Computed values

| Formula | Space group | System | measured | Theory | Result |
|---|---|---|---|---|---|
| MnO | R-3m, #166 | transition: Néel | MnO (fcc, Fm-3m): Curie-Weiss temperature = -610 K | HSE06 fit to orders | mean-field Néel temperature T_N from HSE06 energy mapping 262 K; θCW (HSE06, fit to magnetic configurations) -619 K; magnon bandwidth from HSE06 energy mapping 42 meV; magnon velocity from HSE06 energy mapping 15.7 km s⁻¹ |
| K2CuCl4 | P4_2/mnm, #136 | transition: Néel | - | HSE06 fit to orders | mean-field Néel temperature T_N from HSE06 energy mapping 8 K; θCW (HSE06, fit to magnetic configurations) -14 K |